Computed values

At the optB88-vdW level, CdCl2-type CoCl2 (R-3m) shows a formation enthalpy of -0.8 eV atom⁻¹. Measurements on CoCl2 (R-3m) find a formation enthalpy of -74.1 kcal/mol (CdCl2 type, 298 K). According to r2SCAN, by a search for non-collinear orders, tetragonal HfMnN<sub>2</sub> (I4<sub>1</sub>/amd) has a net magnetisation with non-collinear spins allowed of 4.51 μB per formula unit. At the DFT-r2SCAN level, orthorhombic CdGeAsP (I2<sub>1</sub>2<sub>1</sub>2<sub>1</sub>) shows a cell volume per atom of 24 Å^3/atom. According to r2SCAN+U+rVV10, TlMnBr2Cl (P4/mmm) has an energy above hull (E<sub>hull</sub>) of 41 meV per atom, a crystallographic density D<sub>x</sub> of 5.44 g/cm^3 and a formation energy with SOC of -1.184 eV atom⁻¹. According to r2SCAN+rVV10, tetragonal Pb<sub>2</sub>IBrF<sub>2</sub> (P4mm) has a number of electrons in occupied 4p states per Br atom of 5.4, a band center ε_4p − E<sub>VBM</sub> of occupied Br states of -1.61 eV, a number of electrons in occupied 2p states per F atom of 5.6 and a band center ε_2p − E<sub>VBM</sub> of occupied F states of -4.12 eV. According to HSE06+SOC, Ge/Si0.34375Ge0.59375Sn0.0625 on Ge(110) has a conduction band offset ΔE<sub>c</sub> (positive if lower in Ge) of -0.00798 eV, a valence band offset ΔE<sub>v</sub> (positive if lower in Si<sub>0.34375</sub>Ge<sub>0.59375</sub>Sn<sub>0.0625</sub>) of 0.178 eV, a calculated E<sub>g</sub>(Ge) of 0.716 eV and a calculated E<sub>g</sub>(Si<sub>0.34375</sub>Ge<sub>0.59375</sub>Sn<sub>0.0625</sub>) of 0.886 eV. According to r2SCAN+rVV10, orthorhombic TiBeSe<sub>3</sub> (Cmcm) has a formation enthalpy of -1.0 eV atom⁻¹. At the DFT-r2SCAN level, tetragonal SnPd<sub>7</sub>As<sub>2</sub>Te<sub>2</sub> (I4/mmm) shows a formation enthalpy of -0.4 eV atom⁻¹.